First-principles data

Within DFT (r2SCAN), Rb2KIF6 [P-1] is found to have a nearest neighbours (I–F) of 2.02 Å, a nearest neighbours (K–F) of 2.63 Å and a nearest neighbours (Rb–F) of 2.78 Å.
Within DFT (r2SCAN), intermetallic Zr₄NiIr [No. 97] is found to have a nearest neighbours (Ni–Ir) of 2.72 Å and a nearest neighbours (Zr–Ir) of 2.78 Å.
Within r²SCAN+U, copper nickel fluoride (CuNiF₄) [No. 65] is found to have a nearest neighbours (Cu–F) of 1.90 Å and a nearest neighbours (Ni–F) of 1.96 Å.
Within r²SCAN+U, mercury iron plutonium oxide (HgFePuO₆) [No. 163] is found to have a nearest neighbours (Pu–O) of 2.00 Å, a nearest neighbours (Fe–O) of 2.02 Å and a nearest neighbours (Hg–O) of 2.36 Å.
Within DFT (r2SCAN), intermetallic Pt₂Ag₃Au [No. 164] is found to have a nearest neighbours (Ag–Ag) of 2.82 Å, a nearest neighbours (Ag–Au) of 2.83 Å and a nearest neighbours (Pt–Pt) of 2.83 Å.
intermetallic Ca₃Ag₄In₂ [No. 12] was studied in DFT (r2SCAN), where its nearest neighbours (Ag–In) equals 2.77 Å and its nearest neighbours (Ca–Ag) equals 3.12 Å.
intermetallic Sc₅Zn₂Ga₅ [No. 71] was studied in DFT (r2SCAN), where its nearest neighbours (Zn–Ga) equals 2.47 Å, its nearest neighbours (Ga–Ga) equals 2.57 Å and its nearest neighbours (Sc–Ga) equals 2.76 Å.
CoV(PO4)2 [P21/m] was studied in r²SCAN+U, where its nearest neighbours (P–O) equals 1.49 Å, its nearest neighbours (V–O) equals 1.79 Å and its nearest neighbours (Co–O) equals 1.98 Å.
Within DFT (r2SCAN), Cm₂B₄O₉ [No. 2] is found to have a nearest neighbours (B–O) of 1.36 Å and a nearest neighbours (Cm–O) of 2.33 Å.
Within DFT (r2SCAN), intermetallic Y₅Ag₂Ga₂ [No. 64] is found to have a nearest neighbours (Ga–Ga) of 2.56 Å, a nearest neighbours (Y–Ag) of 3.02 Å and a nearest neighbours (Y–Ga) of 3.03 Å.
Within r²SCAN+U, yttrium nickel platinum oxide (Y₂NiPtO₆) [No. 14] is found to have a nearest neighbours (Pt–O) of 2.02 Å, a nearest neighbours (Ni–O) of 2.04 Å and a nearest neighbours (Y–O) of 2.23 Å.
Zn₄RbSbO₇ [No. 186] was studied in DFT (r2SCAN), where its nearest neighbours (Zn–O) equals 1.91 Å, its nearest neighbours (Sb–O) equals 2.01 Å and its nearest neighbours (Rb–O) equals 3.06 Å.
barium vanadium oxide (Ba₂V₅O₉) [No. 123] was studied in r²SCAN+U, where its nearest neighbours (V–O) equals 1.88 Å and its nearest neighbours (Ba–O) equals 2.77 Å.
Within DFT (r2SCAN), C15 Fe₂Y [No. 227] is found to have a nearest neighbours (Fe–Fe) of 2.60 Å and a nearest neighbours (Y–Fe) of 3.05 Å.
Within DFT (r2SCAN), intermetallic LaEuAu₂ [No. 11] is found to have a nearest neighbours (Au–Au) of 3.02 Å, a nearest neighbours (Eu–Au) of 3.13 Å and a nearest neighbours (La–Au) of 3.15 Å.
intermetallic Ta₂Nb₃Ru₃ [No. 160] was studied in DFT (r2SCAN), where its nearest neighbours (Ta–Ru) equals 2.70 Å, its nearest neighbours (Nb–Ru) equals 2.71 Å, its nearest neighbours (Nb–Nb) equals 2.74 Å and its nearest neighbours (Ta–Nb) equals 2.76 Å.
Within DFT (r2SCAN), titanium platinum germanide (Ti₂Pt₈Ge) [No. 71] is found to have a nearest neighbours (Pt–Ge) of 2.39 Å, a nearest neighbours (Ti–Pt) of 2.69 Å and a nearest neighbours (Pt–Pt) of 2.70 Å.
intermetallic Ca₂La₃Ni₂ [No. 12] was studied in DFT (r2SCAN), where its nearest neighbours (La–Ni) equals 2.83 Å and its nearest neighbours (Ca–Ni) equals 3.09 Å.
Within DFT (r2SCAN), Nd4Ge3S12 [R3c] is found to have a nearest neighbours (Ge–S) of 2.20 Å and a nearest neighbours (Nd–S) of 2.87 Å.
Within DFT (r2SCAN), calcium copper germanide (CaCu₄Ge) [No. 216] is found to have a nearest neighbours (Cu–Cu) of 2.49 Å, a nearest neighbours (Ca–Cu) of 2.93 Å and a nearest neighbours (Cu–Ge) of 2.93 Å.
Within DFT (r2SCAN), intermetallic Y₆CoZn [No. 139] is found to have a nearest neighbours (Y–Co) of 3.02 Å, a nearest neighbours (Y–Zn) of 3.02 Å and a nearest neighbours (Y–Y) of 3.39 Å.
C₁₈H₁₁F [No. 4] was studied in r²SCAN+rVV10, where its nearest neighbours (C–H) equals 1.08 Å, its nearest neighbours (C–C) equals 1.22 Å and its nearest neighbours (C–F) equals 1.35 Å.
PtCuAsS₂ [No. 36] was studied in DFT (r2SCAN), where its nearest neighbours (Cu–S) equals 2.24 Å, its nearest neighbours (As–S) equals 2.28 Å and its nearest neighbours (Pt–S) equals 2.42 Å.
potassium vanadium chloride (KVCl₃) [No. 194] was studied in r²SCAN+U+rVV10, where its nearest neighbours (V–Cl) equals 2.47 Å and its nearest neighbours (K–Cl) equals 3.44 Å.
Within r²SCAN+U, potassium chromium tin fluoride (K₂CrSnF₆) [No. 12] is found to have a nearest neighbours (Cr–F) of 2.00 Å, a nearest neighbours (Sn–F) of 2.32 Å and a nearest neighbours (K–F) of 2.64 Å.
cesium titanium fluoride (CsTiF₄) [No. 129] was studied in r²SCAN+U, where its nearest neighbours (Ti–F) equals 1.89 Å and its nearest neighbours (Cs–F) equals 3.00 Å.
bismuth gold indium selenide (BiAuIn₄Se₈) [No. 160] was studied in r²SCAN+rVV10, where its nearest neighbours (Au–Se) equals 2.53 Å, its nearest neighbours (In–Se) equals 2.61 Å and its nearest neighbours (Bi–Se) equals 2.84 Å.
rubidium magnesium fluoride (Rb₄MgF₆) [No. 167] was studied in DFT (r2SCAN), where its nearest neighbours (Mg–F) equals 2.03 Å and its nearest neighbours (Rb–F) equals 2.70 Å.
Within DFT (r2SCAN), intermetallic Y₅Mg₂Fe₂ [No. 64] is found to have a nearest neighbours (Fe–Fe) of 2.18 Å, a nearest neighbours (Y–Fe) of 2.96 Å and a nearest neighbours (Y–Mg) of 3.30 Å.
Within DFT (r2SCAN), intermetallic NbIr₂ [No. 141] is found to have a nearest neighbours (Nb–Ir) of 2.70 Å.
calcium cobalt rhodium oxide (Ca₃CoRhO₆) [No. 15] was studied in r²SCAN+U, where its nearest neighbours (Rh–O) equals 1.97 Å, its nearest neighbours (Co–O) equals 2.09 Å and its nearest neighbours (Ca–O) equals 2.31 Å.
intermetallic CaPd [No. 62] was studied in DFT (r2SCAN), where its nearest neighbours (Pd–Pd) equals 2.75 Å and its nearest neighbours (Ca–Pd) equals 3.02 Å.